First-principles data

Formula; Space group; Functional; Result
monoclinic Cu2 Ge1 Se3; Cc, no. 9; DFT-r2SCAN; "conventional cell volume 517.2 Å³; number of formula units Z 4; volume per atom 21.55 Å³"
trigonal Al3 Cu1 Ni1 Pt1; P3m1, no. 156; DFT-PBEsol; "volume of the conventional unit cell 77.99 Å³; number of formula units Z 1"